{"formula": "CsIO3", "sg": "Pmn2_1", "xc": "r²SCAN + SOC", "valence-band spin splitting [meV]": 13, "valence-band spin-splitting constant [eV Å]": 0.20, "conduction band spin-splitting energy [meV]": 100, "CB spin-splitting coefficient α [eV Å]": 0.89}
{"formula": "Ag2ReCl6", "sg": "R-3", "xc": "r²SCAN+rVV10", "electric field gradient (EFG) V_zz at chlorine nuclei [×10²¹ V/m²]": 13.0, "η_Q(Cl)": 0.46, "modulus of the chlorine nuclear quadrupole coupling e²Qq/h [MHz]": 25.7, "highest nuclear quadrupole resonance frequency of chlorine [MHz]": 13.3}
{"formula": "Y6SnAs2Te3", "sg": "C2/m", "xc": "r²SCAN+rVV10", "mean imaginary part of the interband dielectric function from 800 to 2500 nm": 5.1}
{"formula": "Y4IrSeS2", "sg": "P2/m", "xc": "DFT-r2SCAN", "Y 4d electron count per atom (filled states)": 2.0, "centroid of the occupied Y 4d PDOS (E_F = 0) [eV]": -3.32, "Ir 5d electron count per atom (filled states)": 8.1, "centroid of the occupied Ir 5d PDOS (E_F = 0) [eV]": -2.64, "Se 4p electron count per atom (filled states)": 4.6, "centroid of the occupied Se 4p PDOS (E_F = 0) [eV]": -4.74}
{"formula": "Ti2Pd3Pt3", "sg": "P63/mmc", "xc": "DFT-r2SCAN", "Young's modulus [GPa]": 268}
{"formula": "TiIrCu4", "sg": "F-43m", "xc": "r²SCAN+rVV10", "formation enthalpy [eV/atom]": -0.19}
{"formula": "Hf3ON3", "sg": "Pm-3m", "xc": "DFT-r2SCAN", "formation enthalpy [eV/atom]": -1.69}
{"formula": "Ba8NiCu2", "sg": "C2/m", "xc": "r²SCAN+rVV10", "formation enthalpy [eV/atom]": 0.06}
{"formula": "ZrIn2", "sg": "I4_1/amd", "xc": "DFT-r2SCAN", "remark": "metallic, and in good metals electrons carry most of the heat", "κ_el at 300 K from the Wiedemann–Franz relation [W/m·K]": 31, "Pugh ratio (K/G)": 1.80, "longitudinal sound velocity [km/s]": 4.44, "shear wave velocity [km/s]": 2.51, "Debye-averaged speed of sound [km/s]": 2.79, "Debye characteristic temperature [K]": 296, "κ_L,min [W/m·K]": 0.67}
{"formula": "Sr2Ag3Ga", "sg": "Fmmm", "xc": "DFT-r2SCAN", "average Bader charge of Sr [e]": 1.39, "average Bader charge of Ag [e]": -0.77, "average Bader charge of Ga [e]": -0.48}
{"formula": "shandite Rh3Sn2S2", "sg": "R-3m", "xc": "DFT-r2SCAN", "⟨μ_spin(Rh)⟩ including induced moments [Bohr magnetons]": 0.15}
{"formula": "cassiterite (SnO2)", "case": "(Nb_Sn–Zn_Sn) defect complex", "xc": "DFT-HSE06", "trap level E_t − E_v (0/1+) [eV]": 0.42, "trap depth E_c − E_t (0/1+) [eV]": 2.42, "trap level E_t − E_v (1-/0) [eV]": 0.89, "trap depth E_c − E_t (1-/0) [eV]": 1.96}
{"formula": "BaCa2LaAu4", "sg": "R-3m", "xc": "DFT-r2SCAN", "resistivity–mean free path product along the worst axis [×10⁻¹⁶ Ω m²]": 34.1}
{"formula": "LaPdZnGe2", "sg": "I-4m2", "case": "+1% biaxial strain parallel to (110)", "xc": "DFT-HSE06", "lowest zone-center optical phonon frequency (negative if imaginary) [cm^-1]": 46.17}
{"formula": "Y2O2(CN2)", "sg": "P63/mmc", "case": "(10-11) surface, ending in O over N", "xc": "DFT-r2SCAN", "offset of occupied surface levels above the VB edge [eV]": 1.03, "unoccupied surface-state position below the conduction band edge [eV]": 0.30, "azimuthally averaged tensile surface stress [N/m]": 1.2}
{"formula": "RbTl2GeS3", "sg": "C2/m", "xc": "r²SCAN+rVV10", "energy spacing of the two uppermost valence bands [eV]": 0.05}
{"formula": "ordered GeTe0.75Se0.25 (001)", "sg": "P2/c", "case": "2 Ge termination above Te3Se, from the bulk band edges", "xc": "r²SCAN+rVV10", "surface ionisation energy [eV]": 4.28}
{"formula": "LiNiAcF6", "sg": "P312", "xc": "r²SCAN+U shifted to the HSE06 gap", "zero-frequency electronic refractive index": 1.51, "high-frequency dielectric constant": 2.27, "refractive index n (λ = 589 nm)": 1.52, "birefringence in the long-wavelength limit": 0.009, "optical birefringence at 589 nm": 0.009, "reciprocal dispersive power": 87}
{"formula": "GaB3N3P", "sg": "R3m", "xc": "GFN1-xTB (tight binding)", "cell volume per atom [Å3/atom]": 8.9}
{"formula": "TaZn2 (11-21)", "sg": "P6_3/mmc", "xc": "DFT-r2SCAN", "surface energy γ [J/m2]": 2.28}
{"formula": "Bi2Mg4O9", "sg": "P-3c1", "xc": "DFT-r2SCAN", "Bi 6s electron count per atom (filled states)": 1.0, "barycentre of the filled part of the Bi 6s band referenced to the valence band edge E_v [eV]": -8.37, "Bi 6p electron count per atom (filled states)": 1.1, "barycentre of the filled part of the Bi 6p band referenced to the valence band edge E_v [eV]": -3.61, "O 2p electron count per atom (filled states)": 5.2, "barycentre of the filled part of the O 2p band referenced to the valence band edge E_v [eV]": -1.66}
{"formula": "Y2Cu2O5", "sg": "Pnma", "xc": "r²SCAN+U", "G-modulus [GPa]": 53, "Young's modulus [GPa]": 137}
{"formula": "RbNiC2N2Cl", "sg": "I4/mmm", "case": "neutral Cl_N, 28-atom supercell", "xc": "DFT (LDA)", "remark": "doubtful: the run may have ended in a false, metastable or unconverged electronic or spin state", "total spin moment per cell [Bohr magnetons]": 0.000, "largest single-site spin moment (m_max) [Bohr magnetons]": 0.000}
{"formula": "RbAgCeCl6", "sg": "P-31c", "xc": "r²SCAN+rVV10", "Rb 4p electron count per atom (filled states)": 6.0, "barycentre of the filled part of the Rb 4p band referenced to the valence band edge E_v [eV]": -9.29, "Ag 4d electron count per atom (filled states)": 9.9, "barycentre of the filled part of the Ag 4d band referenced to the valence band edge E_v [eV]": -1.61, "Ce 5d electron count per atom (filled states)": 1.9, "Ce 4f electron count per atom (filled states)": 1.0}